MACE-MPA-0+D3(BJ) (machine-learned potential) run on trigonal NbLiO3 finished: unit cell volume (hexagonal axes) = 324.4 Å³, number of atoms in the cell = 30